Calculated properties

Task: estimate the DFT-r2SCAN result for Pt2InGe2 (C2/m).
Answer: reflectance (450 nm) 53 %, reflectance (550 nm) 57 %, reflectance (633 nm) 53 % and reflectance (650 nm) 53 %

Q: What does r2SCAN with HSE06 band edges give for a nickel atom occupying a zinc lattice site in ZnBeGe2As4 (No. 121) (in the growth that favours it most)?
A: The formation energy with Fermi level at valence band top (charge +2) is 1.53 eV, the formation energy with Fermi level at valence band top (charge +1) is 0.81 eV, the formation energy with Fermi level at valence band top (charge 0) is 0.81 eV, the formation energy with Fermi level at valence band top (charge -1) is 1.44 eV and the formation energy with Fermi level at valence band top (charge -2) is 2.55 eV.